Calculated properties

r²SCAN predicts that Ca3SiSe5 (Pmn21) has a net magnetic moment of 0.0 μB/atom.
HSEsol predicts that the (100) facet of CuTa2O6 (Imm2) (slab thickness = 8.5 Å) has a net magnetic moment of 0.1 μB/atom.
r²SCAN predicts that CoCu14Al (Amm2) has a net magnetic moment of 0.0 μB/atom.
r2SCAN+U predicts that double perovskite Ca2FeWO6 (P21/c) has a net magnetic moment of 0.0 μB/atom.
PBEsol+SOC predicts that CaCrRh2 (P4/mmm) (at a pressure of 12 GPa) has a net magnetic moment of 0.5 μB/atom.
r²SCAN predicts that La3BiO7 (Cmcm) has a net magnetic moment of 0.0 μB/atom.
r2SCAN+rVV10 predicts that CaHg3Cd3O6(OH)Cl (Cm) has a net magnetic moment of 0.0 μB/atom.
HSE06+D3 predicts that SnSeS (R3m) has a net magnetic moment of 0.0 μB/atom.
vdW-DF3-opt2 gives triclinic CuWO4 (P-1) (remark: in its own antiferromagnetic order) a net magnetic moment of 0.0 μB/atom.
r²SCAN predicts that Y2Co15Ni2 (R-3m) has a net magnetic moment of 1.4 μB/atom.
r2SCAN+U gives Sr3Ti2TaO9 (P-3m1) a net magnetic moment of 0.0 μB/atom.
r²SCAN gives La4AgIn3 (P4/mmm) a net magnetic moment of 0.0 μB/atom.
r2SCAN+U predicts that CrPO4 (Pnma) has a net magnetic moment of 0.0 μB/atom.
r²SCAN predicts that AmCd3P3 (P63/mmc) has a net magnetic moment of 0.0 μB/atom.
r²SCAN predicts that ordered Sn0.125Ge0.875 (P-43m) has a net magnetic moment of 0.0 μB/atom.
r²SCAN predicts that LiBiBr4 (C2/m) has a net magnetic moment of 0.0 μB/atom.
r2SCAN+rVV10 gives Cs2ErInBr2Cl4 (P4/mnc) (remark: 4f moments left out) a net magnetic moment of 0.0 μB/atom.
r2SCAN+rVV10 gives C15H14BrMnN2O3S (P-1) a net magnetic moment of 0.0 μB/atom.
HSE06+D3 gives filled skutterudite LaOs4Sb12 a net magnetic moment of 0.0 μB/atom.
r²SCAN predicts that PtPdNi4 (F-43m) (remark: doubtful) has a net magnetic moment of 0.6 μB/atom.
GGA-PBEsol predicts that BaAg2Ge2 (I4/mmm) has a net magnetic moment of 0.0 μB/atom.
HSE gives Rh5Co (P-3m1) (ε_biax = +1% in the (0001) plane, all other strains zero) a net magnetic moment of 0.6 μB/atom.
r²SCAN gives La5In2Si2 (Cmce) a net magnetic moment of 0.0 μB/atom.
r2SCAN+D3(BJ) predicts that VWS3Se (P3m1) (at a pressure of 4 GPa) has a net magnetic moment of 0.1 μB/atom.